Simulation summary

[r2SCAN+U] orthorhombic YFeO3 (Pnma): volume of the conventional unit cell = 225.8 Å³, number of formula units Z = 4, volume per atom = 11.29 Å³